Simulation summary

* InGaN2(010) [wurtzite (10-10)]/AlInN2(010) [wurtzite (10-10)] heterointerface: r2SCAN+rVV10 with HSE06 band edges Ev(InGaN2) - Ev(AlInN2) 0.36 eV, Ec(InGaN2) - Ec(AlInN2) -0.56 eV
* KTlSn2Br6 [R3]: r2SCAN+rVV10 E_hull 43 meV/atom, cohesive energy per atom 2.97 eV/atom, D_calc 4.51 g/cc, formation enthalpy with spin-orbit coupling -1.038 eV/atom
* C12H32Cl2CuN4O8 [P-1]: HSE calculated minimum vertical gap between the valence and conduction bands 4.72 eV
* monoclinic CaAu2(SO4)4 [C2/m], T = 600 K: r²SCAN lattice thermal conductivity along the a axis within a single 100 nm grain 0.70 W m⁻¹ K⁻¹, κL ∥ b (within one 100 nm grain) 2.2 W m⁻¹ K⁻¹, lattice thermal conductivity along the c axis within a single 100 nm grain 0.80 W m⁻¹ K⁻¹
* trigonal Ca2SeBr2 [P-3m1]: r²SCAN total magnetic moment per atom 0.00 μB/atom
* tetragonal HfTa3Cr8 [P-4m2]: HSE bulk elastic modulus 260 GPa
* BaAg2ZrF8 [P2/m]: HSE electronic contribution to the dielectric constant 2.40, optical index n 1.55, n_max − n_min 0.031, sub-bandgap reflectance 0.047, electronic part of the polarisability (αel) 14.8 Å³ per formula unit
* rhombohedral CaAg2Ge [R-3m]: r²SCAN V/N 21.7 A^3/atom
* orthorhombic CuPdRh2O6 [Cmmm]: r2SCAN+U Cu 3d partial density of states at the Fermi level per eV per Cu atom 0.030, Pd 4d partial density of states at the Fermi level per eV per Pd atom 0.26, Rh 4d partial density of states at the Fermi level per eV per Rh atom 0.59, O 2p partial density of states at the Fermi level per eV per O atom 0.18
* beta-zinc pyrovanadate [C2/m], (1 1 0) surface: r2SCAN+rVV10 (remark: about 0.7 eV more on a face of like energy) surface electron affinity (semilocal DFT) 5.23 eV, surface IE (semilocal DFT) 7.56 eV
* trigonal ordered Hf0.2Zr0.8Se2 [P-3m1]: rVV10 calculated smallest direct gap 0.945 eV
* AlN glass (atomic ratio Al:N = 50:50), O substituting for N, ⟨…⟩ over sites: HSE (remark: this method failed its lab check in oxides; a learned potential made the glass; the carrier often lies away from the defect) transition level ε(+1/0) measured from the VBM 2.94 eV, transition level ε(+1/0) measured down from the CBM 0.57 eV, transition level ε(0/−1) measured from the VBM 2.82 eV, transition level ε(0/−1) measured down from the CBM 0.70 eV, transition level ε(+1/−1) measured from the VBM 2.88 eV, transition level ε(+1/−1) measured down from the CBM 0.64 eV
* monoclinic ZnN6 [P2_1/c], +1.5% uniaxial deformation along [010]: r2SCAN+D3(BJ) E(ε) − E(0) 0.187 meV/atom, uniaxial stress (+ tensile, − compressive) 0.360 GPa
* Pd9Ni2Se [P4/mmm], on the lattice of Pd9Ni2Te: PBEsol+DMFT largest long-lived d-shell local moment in the paramagnetic state 0.767 μB, largest instantaneous d-electron local moment 1.044 μB
* RaIrF6 [R-3]: r²SCAN E_hull 0.0 meV/atom, cohesive energy per atom 4.44 eV/atom, D_calc 7.31 g/cc, formation enthalpy with spin-orbit coupling -2.733 eV/atom
* orthorhombic LaYTe3 [Cmcm], F substituting for Te, 8f (0, 0.35, 0.56), growth conditions giving the lowest defect formation energy: r2SCAN+rVV10 with HSE06 band edges charge-state +1 formation energy (EF at the VB maximum) 0.66 eV, charge-state 0 formation energy (EF at the VB maximum) 1.21 eV
* monoclinic ordered Mg0.75Zn0.25Ga [C2/m]: r²SCAN CIELAB lightness 90, a* coordinate in CIELAB color space -1, b* coordinate in CIELAB colour space -2, chroma C* 2
* rhombohedral CoFeO3 [R-3]: r²SCAN V/N 9.3 A^3/atom
* Ag2SnSiTe4 [Fmm2]: r2SCAN+rVV10 and r2SCAN average electronic dielectric constant 12.91
* tetragonal Zn3GaO4 [I-42m]: r2SCAN with the coupling to phonons linear specific heat coefficient γel (r2SCAN, incl. any SOC correction) 2.43 mJ/(mol K²)
* orthorhombic V2MoSi [Ama2]: HSE mean density of states in a window of roughly ±0.2 eV centred on EF 0.239 states/eV per atom
* tetragonal CrAl2 [I4_1/amd], (0 0 1) surface, 5.8 Å thick film: r²SCAN mean density of states in a window of roughly ±0.2 eV centred on EF 0.489 states/eV per atom, spin polarization P close to the Fermi level -17.65 %, largest local spin magnetic moment μ_spin 3.500 μB
* TlSmSiSe4 [P21/m]: r2SCAN+rVV10 average electron effective mass 0.70 m₀
* InGaAlZnOx glass (In:Ga:Al:Zn = 43:37:13:7): r2SCAN+rVV10 (remark: a learned potential made the glass) material density 5.81 g/cc